We ran DFT-r2SCAN on Pd5Bi4 in Pmm2 and found that its unit-cell volume is 194.1 Å³ and its number of atoms in the cell is 9.
We ran PET-MAD-S 1.6 (machine-learned potential) on ordered Cs1.5Rb0.5Se in P-4m2, No. 115 and found that its unit-cell volume is 292.1 Å³, its number of atoms in the cell is 6 and its volume per atom is 48.69 Å³.
We ran WC on spinel CdIn2O4 and found that its unit-cell volume is 776.0 Å³, its number of atoms in the cell is 56 and its volume per atom is 13.86 Å³.
We ran DFT-r2SCAN on Sc2YAlN4 in Cmm2, No. 35 and found that its unit-cell volume (Z = 6) is 565.7 Å³.
We ran SevenNet-0 (machine-learned potential) on CuBiSe2 in R3m, No. 160 and found that its unit-cell volume (hexagonal axes, Z = 3) is 335.9 Å³.
When ThTe2 in P-3m1, No. 164 is calculated with DFT-r2SCAN, the unit-cell volume (Z = 1) is 126.7 Å³.
When In2AlN3 in Immm is calculated with DFT (LDA), the unit-cell volume is 132.8 Å³ and the number of atoms in the cell is 12.
We ran r2SCAN+rVV10 on Ac2RuTl in P4/mmm, No. 123 and found that its unit-cell volume is 117.6 Å³, its number of formula units Z is 1 and its volume per atom is 29.40 Å³.
When Ba2Ag5BiS6 in C2/m is calculated with PET-MAD-S 1.6+D3(BJ) (machine-learned potential), the unit-cell volume (28 atoms) is 650.1 Å³.
When Y5Si4 in Pnma, No. 62 is calculated with DFT (LDA), the unit-cell volume (Z = 4) is 790.9 Å³.
When CuAgB2S4 in I-4 is calculated with r2SCAN+D4, the unit-cell volume (16 atoms) is 239.6 Å³.
When Ru2Si in P-62m, No. 189 is calculated with DFT-PBEsol, the unit-cell volume is 119.2 Å³ and the number of formula units Z is 3.
When Fe(SeO3)2 in P21/c, No. 14 is calculated with r2SCAN+U, the unit-cell volume is 266.4 Å³, the number of atoms in the cell is 18 and the volume per atom is 14.80 Å³.
We ran PET-OMat-S (machine-learned potential) on Ni8Sb in I4/mmm, No. 139 and found that its unit-cell volume (18 atoms) is 210.1 Å³.
When YAu2Al3 in P6/mmm, No. 191 is calculated with DFT-r2SCAN, the unit-cell volume (Z = 1) is 111.4 Å³.
When Hg2Mg4S2Te3Se in Cm, No. 8 is calculated with DFT-r2SCAN, the unit-cell volume is 703.2 Å³, the number of atoms in the cell is 24 and the volume per atom is 29.30 Å³.
When Li4Ga4S4Te3Se in P1, No. 1 is calculated with PET-OMat-S (machine-learned potential), the unit-cell volume (16 atoms) is 390.8 Å³.
We ran DFT-r2SCAN on SiO2 in I4/mmm, No. 139 and found that its unit-cell volume is 892.3 Å³ and its number of formula units Z is 16.
When MgTiZn2 in Fm-3m, No. 225 is calculated with r2SCAN+D3(BJ), the unit-cell volume (Z = 4) is 247.8 Å³ and the volume per atom is 15.49 Å³.
We ran DFT-PBEsol on Mn3Sn in I4/mmm, No. 139 and found that its unit-cell volume (Z = 2) is 109.1 Å³.
We ran DFT-r2SCAN on TaPd2 in Immm, No. 71 and found that its unit-cell volume is 93.24 Å³, its number of atoms in the cell is 6 and its volume per atom is 15.54 Å³.
We ran DFT-r2SCAN on CaNi2Si in R-3m, No. 166 and found that its unit-cell volume (hexagonal axes, 36 atoms) is 527.8 Å³.
When CrAl4 in I4/m, No. 87 is calculated with DFT-r2SCAN, the unit-cell volume (10 atoms) is 150.3 Å³.
When TbPdGa2 in Cmcm is calculated with DFT-r2SCAN, the unit-cell volume is 293.6 Å³, the number of atoms in the cell is 16 and the volume per atom is 18.35 Å³.